When monoclinic Ti6Si2BC in C2/m (biaxially strained by -1% in the (001) plane) is calculated with PBEsol+DMFT, the linear specific heat coefficient γ is 18.71 mJ/(mol K²).

When SrRh2Sn4 in Pnma is calculated with r2SCAN, the energy above the convex hull is 25 meV per atom, the crystal binding energy relative to isolated atoms is 4.25 eV atom⁻¹, the DOS(EF) is 0.31 per eV per atom, the bare Sommerfeld coefficient is 5.11 mJ/(mol K²), the calculated density is 8.35 g/cm3 and the energy of formation including the spin-orbit interaction is -0.568 eV atom⁻¹.

When cubic Ta3Ru in Fm-3m is calculated with r2SCAN, the wavenumber of the lowest-lying optical phonon at the Brillouin zone centre (negative if imaginary) is 159.9 cm⁻¹, the average linear thermal expansion coefficient at 300 K is 6.039 10⁻⁶/K, the mode-averaged Grüneisen parameter at T = 300 K is 1.792, the isobaric heat capacity at 300 K is 97.80 J/(mol K) and the absolute entropy at 298.15 K is 138.64 J/(mol K).

When monoclinic CrAlSi in Cm is calculated with r2SCAN, the energy above the convex hull is 92 meV per atom, the crystal binding energy relative to isolated atoms is 4.06 eV atom⁻¹, the DOS(EF) is 0.27 per eV per atom, the bare Sommerfeld coefficient is 1.89 mJ/(mol K²) and the calculated density is 4.65 g/cm3.

When tetragonal ErFeGa5 in P4/mmm is calculated with PBEsol+DMFT, the linear specific heat coefficient γ is 9.198 mJ/(mol K²).

When A15 Cr3Pt in Pm-3n is calculated with PBEsol+DMFT, the linear specific heat coefficient γ is 23.544 mJ/(mol K²).

When orthorhombic Zr2Cr2CN3 in Imm2 (using the Zr2Mo2CN3 cell parameters) is calculated with PBEsol+DMFT, the linear specific heat coefficient γ is 47.672 mJ/(mol K²).

When tetragonal RhCo6Pt in P4/mmm (biaxially strained by -4.5% in the (100) plane) is calculated with PBEsol+DMFT, the linear specific heat coefficient γ is 95.12 mJ/(mol K²).

We ran PBEsol+DMFT on monoclinic TiCrP8 in C2 and found that its linear specific heat coefficient γ is 19.72 mJ/(mol K²).

When Nb6IrRh in Pm-3 is calculated with PBEsol, the average linear thermal expansion coefficient at 300 K is 5.559 10⁻⁶/K, the mode-averaged Grüneisen parameter at T = 300 K is 1.589, the isobaric heat capacity at 300 K is 194.80 J/(mol K) and the absolute entropy at 298.15 K is 266.72 J/(mol K).

We ran r2SCAN on orthorhombic RbBeF3 in P212121 and found that its vibrational entropy at 50 K is 23.0 J/(mol K), its vibrational entropy at 100 K is 54.0 J/(mol K), its vibrational entropy at 200 K is 102.0 J/(mol K), its vibrational entropy at 298 K is 138.0 J/(mol K), its vibrational entropy at 600 K is 212.5 J/(mol K) and its vibrational entropy at 1000 K is 273.0 J/(mol K).

We ran r2SCAN on Ti3VC3 in Cmcm and found that its energy above the convex hull is 78 meV per atom, its crystal binding energy relative to isolated atoms is 6.76 eV atom⁻¹, its DOS(EF) is 0.27 per eV per atom, its bare Sommerfeld coefficient is 4.55 mJ/(mol K²) and its calculated density is 4.90 g/cm3.